{"compound": "strontium nickel ruthenium germanide SrNiRuGe2", "space_group": "F222", "method": "DFT-r2SCAN", "remark": "doubtful: the cell and its end members may not have kept one structure", "energy of mixing from SrRu2Ge2 and SrNi2Ge2 in the I4/mmm structure [meV/atom]": -6.063}